| Formula | Symmetry | Method | Intensity reflection coefficient at 450 nm [%] | Intensity reflection coefficient at 550 nm [%] | Intensity reflection coefficient at 633 nm [%] | Intensity reflection coefficient at 650 nm [%] |
|---|---|---|---|---|---|---|
| Ti5Co2 | C2/c | DFT (r2SCAN) | 56 | 53 | 55 | 55 |
| tetragonal La-Zn-Sn compound LaZn₂Sn₂ | I4/mmm | DFT (r2SCAN) | 59 | 62 | 64 | 64 |
| Fe2IrSi | F-43m | DFT (r2SCAN) | 46 | 64 | 62 | 60 |
| cubic YZn₃Mn₄O₁₂ (yttrium zinc manganese oxide) | Im3̄ | r2SCAN+U | 20 | 25 | 25 | 25 |
| hexagonal Ba-Cu-Ga compound BaCu₂Ga | P6₃/mmc | DFT (r2SCAN) | 45 | 63 | 60 | 59 |
| trigonal Sn₄Zr₈CN₃ | P3̄m1 | DFT (r2SCAN) | 55 | 52 | 49 | 49 |
| monoclinic Ta-W compound Ta₆W | C2/m | DFT (r2SCAN) | 45 | 44 | 47 | 49 |
| orthorhombic CaRu₂Si₂ (calcium ruthenium silicide) | Fddd | DFT (r2SCAN) | 43 | 41 | 42 | 43 |
| orthorhombic Mg-Ag-Bi compound Mg₆Ag₅Bi | Immm | DFT (r2SCAN) | 74 | 77 | 77 | 77 |
| NbPt3Zn2 | P4/mmm | DFT (r2SCAN) | 58 | 59 | 63 | 63 |
| hexagonal niobium(II) sulfide | P6̄m2 | DFT (r2SCAN) | 47 | 41 | 31 | 29 |
| CsCl-type LuCd | Pm-3m | DFT (r2SCAN) | 49 | 52 | 54 | 54 |
| monoclinic Cu-Au-In compound CuAu₈In₂ | C2/m | DFT (r2SCAN) | 60 | 66 | 75 | 77 |
| cubic Pa₃PuO₈ (protactinium plutonium oxide) | Pm3̄m | r2SCAN+U | 12 | 12 | 12 | 11 |
| orthorhombic NbCoB₃ (niobium cobalt boride) | Cmcm | DFT (r2SCAN) | 51 | 55 | 58 | 59 |
| orthorhombic Ca-Ag-Au compound Ca₄AgAu₃ | Pmm2 | DFT (r2SCAN) | 51 | 51 | 59 | 61 |
| rhombohedral Sc-Pd compound Sc₄Pd₃ | R3̄m | DFT (r2SCAN) | 25 | 48 | 56 | 55 |
| orthorhombic La-Ru-Zn compound LaRuZn₂ | Pnma | DFT (r2SCAN) | 52 | 53 | 52 | 52 |
| tetragonal Hf-Mo-Ga compound Hf₂MoGa | P4/mmm | DFT (r2SCAN) | 52 | 48 | 47 | 47 |
| Mg2Pd9As | P4/mmm | DFT (r2SCAN) | 62 | 62 | 62 | 63 |
| TiTaGaN | P-6m2 | DFT (r2SCAN) | 56 | 51 | 50 | 51 |
| V6CrAl | Pm-3 | DFT (r2SCAN) | 56 | 62 | 64 | 65 |
| trigonal BaScOsO₆ (barium scandium osmium oxide) | P312 | DFT (r2SCAN) | 29 | 25 | 21 | 20 |
| Y2MgAl3 | P63/mmc | DFT (r2SCAN) | 55 | 57 | 57 | 57 |
| monoclinic Ta-Nb-Mo compound Ta₂Nb₅Mo₄ | C2/m | DFT (r2SCAN) | 57 | 58 | 60 | 60 |
| Ag2Zn | P-62m | DFT (r2SCAN) | 78 | 79 | 75 | 75 |
| tetragonal YScTa₂Ge₂ (yttrium scandium tantalum germanide) | P4mm | DFT (r2SCAN) | 48 | 48 | 49 | 49 |
| tetragonal Ba-Pt-Au-Sn compound Ba₂PtAu₃Sn₄ | P4̄m2 | DFT (r2SCAN) | 46 | 56 | 59 | 59 |
| cubic Li-Mg-Ag compound LiMg₂Ag | Fm3̄m | DFT (r2SCAN) | 60 | 15 | 86 | 88 |
| hexagonal La-Pd-Pt-In compound La₃PdPt₂In₃ | P6̄2m | DFT (r2SCAN) | 42 | 51 | 57 | 57 |
| cubic Sc-Ru-Cu-Ga compound ScRuCuGa | F4̄3m | DFT (r2SCAN) | 47 | 45 | 41 | 42 |
| tetragonal ordered PtCd₀.₅Zn₀.₅ | P4/mmm | DFT (r2SCAN) | 51 | 58 | 61 | 61 |